We ran DFT (r2SCAN) on Ga3Pd4 (R-3) and found that its interband ε2 averaged over 800–2500 nm is 49.
We ran DFT (r2SCAN) on Pd3PtGe (C2/m) and found that its per-atom electron population of the occupied Ge(4p) states is 2.6 and its occupied Ge 4p band centre relative to EF is -4.87 eV.
We ran DFT (r2SCAN) on Ga4AuNiY2 (Amm2) and found that its ε′(633 nm) is 2.2 and its imaginary permittivity ε″ at 633 nm is 23.
When RhScSi (Pnma) is calculated with DFT (r2SCAN), the dω/dP of the highest-frequency phonon is 4.0 cm-1/GPa, the Gruneisen parameter of the highest phonon mode is 1.63, the lowest mode Grüneisen parameter γi, excluding modes below 50 cm-1 is 1.1 and the K is 158 GPa.
We ran PBEsol with spin–orbit coupling on Au3Hf (Pmmn) and found that its a-axis plasma energy is 4.3 eV, its plasma energy ħω_p in the b direction is 5.3 eV and its c-axis plasma frequency is 3.4 eV.
When ramsdellite-type TiO2 is calculated with G0W0+BSE, the electron–hole binding energy of the lowest direct excitonic state is 0.541 eV, the excitation energy of the lowest-lying bright excitonic state is 3.694 eV and the refractive index at λ = 589 nm from the Bethe–Salpeter equation is 2.492. Measurements on TiO2 (anatase, I41/amd) find a refractive index of 2.54 (at 550 nm). Measurements on TiO2 (rutile, P42/mnm) find an exciton binding energy of 4 meV (1.6 K, approximate, 1s exciton peak below main edge, wavelength-modulated optical absorption).
When the (10-1) surface plane of MoScCa2O6 (P21/c) (outermost layer O, subsurface O and O) is calculated with r²SCAN+U, the E_surf is 1.30 J m⁻².
We ran DFT (r2SCAN) on InAgY2 (Fm-3m) and found that its V/N is 25.4 A^3/atom.
We ran hybrid DFT (HSE06) on Au2AgF8 (P-1) and found that its calculated energy band gap is 2.25 eV.
We ran r²SCAN+rVV10 on orthorhombic La2TiO5(001)/orthorhombic BaB2Se6(001) and found that its work of separation (WoS) is 0.33 J m⁻², its shortest film–substrate distance is 3.03 Å and its interfacial dipole is -0.44 eV.
When C2/m In2Si2O7(010) on R-3m Sb2Te2Se(0001) is calculated with r²SCAN+rVV10, the work of separation (WoS) is 0.51 J m⁻², the shortest film–substrate distance is 2.93 Å and the interfacial dipole is 0.87 eV.
When Ag3TaSe4 (P-43m) is calculated with r²SCAN+rVV10, the phonon free energy Fph(50 K) is 23 meV/atom, the phonon free energy Fph(100 K) is 15 meV/atom, the phonon free energy Fph(200 K) is -12 meV/atom, the phonon free energy Fph(298 K) is -51 meV/atom, the phonon free energy Fph(600 K) is -213 meV/atom and the phonon free energy Fph(1000 K) is -489 meV/atom.
We ran DFT (r2SCAN) on CuP2 (Pna21) and found that its per-atom electron population of the occupied Cu(3d) states is 9.6, its occupied Cu 3d band centre relative to EF is -3.32 eV, its per-atom electron population of the occupied P(3p) states is 3.6 and its occupied P 3p band centre relative to EF is -4.20 eV.
We ran DFT (r2SCAN) on SnAl3V12 (Pmmm) and found that its V-3d N(EF) per eV per V atom is 1.18, its Al-3p N(EF) per eV per Al atom is 0.30, its Sn-5s N(EF) per eV per Sn atom is 0.021 and its Sn-5p N(EF) per eV per Sn atom is 0.20.
When Ag2ScCa (P4/mmm) is calculated with DFT (r2SCAN), the imaginary part of the interband dielectric function at 3 eV is 5.2 and the imaginary part of the interband dielectric function at 5 eV is 4.6.
When Cr2VB6 (P6/mmm) is calculated with DFT (r2SCAN), the E_form is -0.49 eV atom⁻¹.
We ran HSE06 with spin–orbit coupling on MgS0.375Se0.5625Te0.0625/Zn0.375Cd0.625Se0.9375Te0.0625 (substrate: InP(110)) and found that its barrier height for electrons going from the first layer to the second layer is -0.928 eV, its barrier height for holes going from the first layer to the second layer is -0.734 eV, its calculated energy gap of the first layer is 3.208 eV and its calculated energy gap of the second layer is 1.546 eV.
When La2NiBi4 (P-4m2) is calculated with r²SCAN+rVV10, the mean Bader effective charge QB of La is 1.47 e, the mean Bader effective charge QB of Ni is -0.44 e and the mean Bader effective charge QB of Bi is -0.62 e.
When FeGeF6 (P-1) is calculated with r²SCAN+U, the B/G is 1.66, the longitudinal sound velocity is 3.70 km s⁻¹, the transverse acoustic velocity is 2.14 km s⁻¹, the average elastic wave velocity vm is 2.37 km s⁻¹, the Debye characteristic temperature is 307 K and the κ_min is 0.84 W m⁻¹ K⁻¹.
When the lithium vacancy (V_Li) in CdLi2SiS4 (Pmn21) is calculated with hybrid DFT (HSE06) (remark: further charges may be stable), the (+1/−1) charge transition level above the VBM is 0.94 eV and the (+1/−1) charge transition level below the CBM is 2.92 eV.
When interstitial H in Ag3NbSe2S2 (Cmm2) is calculated with hybrid DFT (HSE06), the (+1/0) charge transition level above the VBM is 1.01 eV, the (+1/0) charge transition level below the CBM is 1.27 eV, the (0/−1) charge transition level above the VBM is 1.61 eV and the (0/−1) charge transition level below the CBM is 0.67 eV.
When Sc2Pd4GeSi (Amm2) is calculated with DFT (r2SCAN) (remark: metallic, and in good metals electrons carry most of the heat), the B/G is 2.59, the longitudinal sound velocity is 5.31 km s⁻¹, the transverse acoustic velocity is 2.68 km s⁻¹, the average elastic wave velocity vm is 3.00 km s⁻¹, the Debye characteristic temperature is 353 K and the κ_min is 0.93 W m⁻¹ K⁻¹.
We ran rVV10 on Zr2Hf2SeS4Te3 (Pm) (remark: doubtful: the cell and its end members may not have kept one structure) and found that its mixing enthalpy with respect to Pm Hf2Zr2S5Te3 and Pm Hf2Zr2Se5Te3 is -0.644 meV/atom.
When LiLa2VO6 (P-1) is calculated with DFT (r2SCAN), the specific heat at constant volume at 298 K is 0.445 J/(g K).